DFT results

* orthorhombic LaLuO3, oxygen monovacancy, 4c site (0.45, 0.25, 0.62), most favorable growth conditions for this defect: r2SCAN with HSE06 band edges (remark: further charges may be stable) charge-state +2 formation energy (EF at the VB maximum) -6.40 eV, charge-state +1 formation energy (EF at the VB maximum) -3.32 eV, charge-state 0 formation energy (EF at the VB maximum) 0.78 eV, charge-state -1 formation energy (EF at the VB maximum) 6.17 eV, charge-state -2 formation energy (EF at the VB maximum) 11.57 eV
* orthorhombic F5MoNaORb2 [No. 42]: r2SCAN+U theoretical band gap 1.57 eV
* MnTa2Se4 [C2/m]: r2SCAN meta-GGA elastic constant C46 -5.2 GPa
* rhombohedral yttrium zirconium nitride YZrN2 [No. 166]: DFT (PBEsol) bulk resistivity at room temperature 12.2 μΩ cm
* hexagonal Au-Ag-Sn compound AuAg2Sn3 [No. 194]: DFT (PBEsol) volume 22.4 Å3/atom
* monoclinic zirconium telluride Zr2Te3 [No. 12]: r2SCAN+rVV10 elastic constant C11 107 GPa, elastic constant C12 25.3 GPa, elastic constant C13 40.6 GPa, elastic constant C22 102 GPa, elastic constant C23 37.1 GPa, elastic constant C33 86.0 GPa
* MoFeCoSi [F-43m]: BEEF-vdW enthalpy of formation -0.16 eV per atom
* rhombohedral yttrium nitride Y4N3 [No. 166]: phonons alone in r2SCAN, at 300 K electron mean free path λ at room temperature (r2SCAN, with any SOC correction) 10.9 nm, ρph(300 K) 29.69 μΩ cm
* cubic copper silicide CuSi2 [No. 225]: r2SCAN meta-GGA enthalpy of formation 0.25 eV per atom
* orthorhombic aluminum sulfide AlS [No. 58]: r2SCAN meta-GGA a-axis hole mass mh,a 0.48 m_0, mh* along b 1.3 m_0, hole effective mass along c 4.1 m_0
* ScTeSe4 [C2/m]: r2SCAN+rVV10 elastic constant C46 0.3 GPa
* monoclinic GaSiTe [No. 12]: rVV10 volume 27.6 Å3/atom
* monoclinic Cu4MnS7Si2 [No. 5], at a temperature of 600 K: r2SCAN meta-GGA κL ∥ a (within one 100 nm grain) 1.4 W/(m·K), grain-interior phonon thermal conductivity parallel to b at 100 nm grain size 1.2 W/(m·K), lattice thermal conductivity κL of an individual 100 nm crystallite along the c axis 1.3 W/(m·K)
* Ti2Co2Pt [Cmcm]: r2SCAN meta-GGA theoretical band gap in the presence of spin-orbit coupling 0.00 eV
* SrGa2Ge2O8 [P21/c], Sb on Ge's site, site 4e at 0.44 0.7 0.06: r2SCAN with HSE06 band edges E_ZPL (hole capture, initial charge 0) 3.49 eV, lattice reorganization energy λ (h⁺ capture, initial q = 0) 1.77 eV, mean energy of the phonons coupled to hole capture by a centre of charge 0 51 meV, lower bound on the HR factor for hole capture at charge 0 34.7, crossing-point barrier for nonradiative multiphonon hole capture by the center in charge state 0 0.42 eV, peak emission energy Eem for hole capture at charge 0 (if radiative) 1.72 eV
* HfZr2Ni2Pd2As4 [Pm]: r2SCAN meta-GGA enthalpy of formation -0.88 eV per atom
* Al3P2As [Imm2], +0.8% biaxial strain in the (001) plane: DFT (PBEsol) frequency of the lowest Γ-point optical mode (negative values denote imaginary frequencies) 107.4 cm⁻¹, average κL at room temperature 40.27 W/(m·K), mean phonon thermal conductivity κph at room temperature, excluding phonon-isotope scattering 40.27 W/(m·K)
* In4SbAs3 [P-43m], In 3d core level, reference: indium, in space group 139: r2SCAN meta-GGA BE relative to EF 443.92 eV, ΔBE 0.02 eV, initial-state contribution to the core-level shift -0.28 eV, final-state contribution to the CLS 0.30 eV
* CaCl2-type O2Pt, at a temperature of 600 K: r2SCAN meta-GGA median mean free path of heat carriers 61 nm, median phonon group velocity (heat-carrying modes) 3.3 km s⁻¹, thermal-conductivity-weighted median phonon lifetime 19 ps
* orthorhombic zirconium titanium oxide ZrTi2O [No. 65]: r2SCAN meta-GGA mean Bader charge on zirconium atoms 0.85 e, mean Bader charge on titanium atoms 0.33 e, mean Bader charge on oxygen atoms -1.50 e
* monoclinic SSeTl [No. 15], (31-1) face: r2SCAN+rVV10 (remark: perhaps lowered by a distortion) surface energy σ 0.27 J/m2
* orthorhombic zirconium tantalum boride ZrTa3B4 [No. 25]: r2SCAN meta-GGA Zr 4d PDOS at EF (states/eV/Zr atom) 0.33, Ta 5d PDOS at EF (states/eV/Ta atom) 0.38, B 2p PDOS at EF (states/eV/B atom) 0.046
* tetragonal Ta-Al-W compound Ta4AlW5 [No. 123], +1% biaxial strain in (001), no Poisson relaxation: SevenNet-0 (machine-learned potential) frequency of the lowest Γ-point optical mode (negative values denote imaginary frequencies) 41.79 cm⁻¹
* rhombohedral potassium scandium selenide KScSe2 [No. 166]: the study of doping limits (r2SCAN, against HSE06's band edges) EF − EV at the p-type doping limit -0.51 eV, n-type doping limit below the conduction band minimum -0.82 eV, larger of the n-type and p-type doping limits -0.51 eV